DFT results

Formula  Space group  Method  Result
Nb-Co-Pt compound NbCo2Pt  No. 123  SevenNet-0 (machine-learned potential)  unit cell volume (4 atoms) 54.45 Å³; volume per atom 13.61 Å³
Hf-Fe-Ni compound Hf3Fe2Ni  No. 123  AM05  volume of the conventional unit cell 89.82 Å³; number of formula units Z 1
lanthanum nickel oxide La2NiO4  No. 64  PBEsol  unit-cell volume (Z = 4) 362.5 Å³
GeO6SeSr  No. 149  r²SCAN  unit-cell volume 113.3 Å³; number of atoms in the cell 9; volume per atom 12.59 Å³
Co-Pt-Al compound CoPtAl6  No. 160  PBEsol  unit-cell volume (hexagonal axes) 359.6 Å³; number of formula units Z 3
Y2Co17  P63/mmc  r²SCAN  unit cell volume (38 atoms) 476.9 Å³
gallium aluminum antimonide GaAl3Sb4  No. 156  PBEsol  volume of the unit cell 232.0 Å³; number of formula units Z 1
NbNi2TeSe2  P21/m  r2SCAN+rVV10  conventional cell volume (Z = 2) 241.6 Å³
Mn9O10  P2  r2SCAN+U  unit-cell volume (19 atoms) 257.3 Å³
Ba-Pt-Cu-Al compound Ba2PtCuAl4  No. 38  PBEsol  unit-cell volume 371.8 Å³; number of formula units Z 2
Sr2HfZrS4O2  C2/m  LDA  conventional cell volume 383.7 Å³; number of formula units Z 2
Ta-Nb-Ru-Co compound Ta3NbRu5Co  No. 8  PET-OMat-S (machine-learned potential)  volume of the conventional unit cell (Z = 2) 305.9 Å³
SiO2 (silicon(IV) oxide)  No. 9  PET-OMat-S (machine-learned potential)  unit cell volume 376.4 Å³; number of formula units Z 8; volume per atom 15.68 Å³
KTaO3 (potassium metatantalate)  No. 221  PET-OMat-S (machine-learned potential)  conventional cell volume (5 atoms) 65.28 Å³
B20 RuGe  P213  PBE  conventional cell volume 116.8 Å³; number of formula units Z 4
Ag-Au-Cd compound AgAuCd2  No. 225  r²SCAN  unit-cell volume 299.2 Å³; number of formula units Z 4